First-principles data

crystal; space group; system; functional; result
CuGe2Sb2; I4_1/amd, tetragonal; -; r²SCAN+rVV10; mean atomic volume 25.5 Å³/atom
Ti2W7; P-3m1, trigonal; -; EAM (force field); lowest optical-branch frequency at the BZ center (negative for an imaginary mode) 93.97 cm⁻¹
Ta4ZnGa; P4/mcc; -; r2SCAN meta-GGA; bulk modulus B 202 GPa
BeCdS2; I-42d, tetragonal; Li_Cd defect, at the allowed chemical potentials that minimize its formation energy; r²SCAN with HSE06 band edges; formation energy for E_F in the middle of the band gap -0.22 eV
CsAgBaBr4; P21/m; -; r²SCAN+rVV10 shifted to the HSE06 gap; "long-wavelength refractive index 1.82; electronic contribution to the dielectric constant 3.31; refractive index at 589 nm 1.86; optical anisotropy Δn in the long-wavelength limit 0.049; birefringence at 589 nm 0.053; ν_d 30"
C2N4O4Te3; C2/c, monoclinic; at 6 GPa; HSE06+D3; theoretical energy gap 0.47 eV
VCoP; Pnma; -; r2SCAN meta-GGA; "magnitude of C_Q(Co) 9.73 MHz; position of the highest-frequency peak in the cobalt NQR spectrum 2.05 MHz; principal EFG component V_zz at the P site 0.24 ×10²¹ V/m²; quadrupole asymmetry parameter for phosphorus 0.48"
AuGa2PdSr; I-4m2, tetragonal; -; r2SCAN meta-GGA; "spectral width of the indefinite-permittivity range 0.00 eV; average interband contribution to Im(ε) in the 800–2500 nm range 35"
FeMn2Ti3; P4/mmm, tetragonal; biaxially strained by -1.5% in the (001) plane; DFT (PBEsol); lowest optical-branch frequency at the BZ center (negative for an imaginary mode) 110.5 cm⁻¹
Na2TiTeO6; R3; -; r2SCAN meta-GGA; "separation between the self-trapped electron level and the bottom of the conduction band 1.25 eV; E_ST (electron) 0.39 eV; self-trapping energy of a metal- or metalloid-centered electron polaron 0.39 eV"
IrRh3Sc4; I4/mmm, tetragonal; -; r2SCAN meta-GGA; "plasma frequency 3.91 eV; root-mean-square Fermi velocity 5.77 ×10⁵ m/s; ρ_0λ product 20.1 ×10⁻¹⁶ Ω m²; minimum plasma frequency 3.90 eV; maximum Drude plasma frequency 3.92 eV; figure of merit ρλ along the optimal transport axis 19.7 ×10⁻¹⁶ Ω m²"
Mo2ScY; P4mm, tetragonal; -; r2SCAN meta-GGA; "colour parameter L* 78; a* (CIELAB colour) -2; b* value 2; CIELAB chroma C* 3"